DFT results

r²SCAN run on Ti2VC3 (titanium vanadium carbide) (Immm, orthorhombic) finished: cell volume V (12 atoms) = 116.2 Å³, volume per atom = 9.680 Å³
r²SCAN run on BaCaZr2O6 (barium calcium zirconium oxide) (P4/mmm, tetragonal) finished: conventional cell volume = 143.7 Å³, number of formula units Z = 1
optB88-vdW run on NbCuZn2 intermetallic (Cmmm, orthorhombic) finished: volume of the unit cell (Z = 2) = 114.1 Å³
DFT-LDA run on ordered In0.5Ga0.5S (P-6m2, hexagonal) finished: conventional cell volume = 181.9 Å³, number of atoms in the cell = 8
GGA-PBEsol run on LaMg2Ge2 (lanthanum magnesium germanide) (P-3m1, trigonal) finished: cell volume (Z = 1) = 122.5 Å³
HSE run on Ba1 O4 S1 (Pnma, orthorhombic) finished: unit-cell volume (24 atoms) = 353.3 Å³
r²SCAN run on HfAu2 intermetallic (I4/mmm, tetragonal) finished: unit-cell volume = 109.6 Å³, number of atoms in the cell = 6
r²SCAN run on pyrite-type NiS2 (Pa-3) finished: volume of the conventional unit cell (12 atoms) = 184.7 Å³
PBE+D3(BJ) run on L12 La3In finished: cell volume V (Z = 1) = 124.0 Å³
r²SCAN run on CaPbO3 (calcium lead oxide) (R3c, rhombohedral) finished: volume of the unit cell (hexagonal axes) = 424.8 Å³, number of atoms in the cell = 30
r2SCAN+D4 run on Au1 B1 Cu1 Ga1 O4 (I-4, tetragonal) finished: unit cell volume (16 atoms) = 167.9 Å³
GGA-PBE run on Sn2ZrTiO6 (tin zirconium titanium oxide) (P4mm, tetragonal) finished: conventional cell volume (10 atoms) = 142.8 Å³
vdW-DF3-opt1 run on α-Ti (P63/mmc, hexagonal) finished: volume of the conventional unit cell = 33.46 Å³, number of atoms in the cell = 2, volume per atom = 16.73 Å³
r²SCAN run on Sc2SbTe (R-3m) finished: cell volume (hexagonal axes) = 306.7 Å³, number of atoms in the cell = 12
r2SCANh run on Ca5 Ge2 O2 Sr1 (I4/mmm, tetragonal) finished: cell volume = 431.9 Å³, number of formula units Z = 2
PET-OMAD-S (machine-learned potential) run on ordered In0.5Al0.5P (P3m1, trigonal) finished: unit-cell volume = 91.33 Å³, number of atoms in the cell = 4
r²SCAN run on LiTiGa6 intermetallic (P4/mmm, tetragonal) finished: volume of the unit cell = 127.2 Å³, number of formula units Z = 1, volume per atom = 15.90 Å³
DFT-LDA run on Re1 S1 Se1 (P3m1, trigonal) finished: cell volume V (Z = 4) = 208.6 Å³
HSE run on Ba5 O2 Sb2 (P4/mmm, tetragonal) finished: unit cell volume = 301.3 Å³, number of formula units Z = 1
r²SCAN run on Pb5Zr3Ti2O15 (lead zirconium titanium oxide) (Cm, monoclinic) finished: unit cell volume (50 atoms) = 692.5 Å³
r2SCAN+rVV10 run on KInTe2 (potassium indium telluride) (I4/mcm, tetragonal) finished: unit cell volume (Z = 4) = 542.4 Å³
PET-OMAD-S (machine-learned potential) run on Cu2 In2 S1 Te3 (C2, monoclinic) finished: unit cell volume (16 atoms) = 435.4 Å³, volume per atom = 27.21 Å³
GGA-PBEsol run on Sr2Cu2HfSe5 (strontium copper hafnium selenide) (C2/m, monoclinic) finished: cell volume V = 447.9 Å³, number of formula units Z = 2, volume per atom = 22.40 Å³
PET-OMat-S (machine-learned potential) run on O6 Pb1 Sb2 (R-3m, rhombohedral) finished: unit-cell volume (hexagonal axes, 81 atoms) = 1093 Å³, volume per atom = 13.49 Å³
r²SCAN run on K3TaBi2O9 (P4/mmm) finished: cell volume = 208.2 Å³, number of atoms in the cell = 15
r²SCAN run on YReB4 (yttrium rhenium boride) (Cmmm, orthorhombic) finished: cell volume (Z = 4) = 248.4 Å³
GGA-PBEsol run on O15 Sb2 Sr5 Ta2 (P3m1, trigonal) finished: volume of the unit cell = 318.3 Å³, number of formula units Z = 1, volume per atom = 13.26 Å³
GGA-PBEsol run on Ta5Sn intermetallic (Cmmm, orthorhombic) finished: unit cell volume = 217.0 Å³, number of formula units Z = 2, volume per atom = 18.09 Å³
DFT-LDA run on Bi1 I1 O2 Sn1 (I4mm, tetragonal) finished: volume of the conventional unit cell (Z = 2) = 209.5 Å³
r²SCAN run on YTiCu5Pd intermetallic (Pmm2, orthorhombic) finished: cell volume (Z = 1) = 118.2 Å³, volume per atom = 14.78 Å³
HSE run on Li3Y3W2O12 (Ia-3d) finished: cell volume V (Z = 8) = 1805 Å³
BLYP run on TiTa3Nb2N6 (titanium tantalum niobium nitride) (R32, rhombohedral) finished: cell volume V (hexagonal axes, Z = 3) = 396.1 Å³